Computed values

When trigonal HfTaSSe₃ [P3m1, trigonal] is calculated with vdW-DF2, the density of states N(E) averaged over approximately EF ± 0.4 eV is 0.378 states/eV per atom. We ran GW (G0W0 from HSE06) on rhombohedral HgZn₃SeTe₃ [R3m, rhombohedral] and found that its theoretical minimum direct energy gap is 0.955 eV.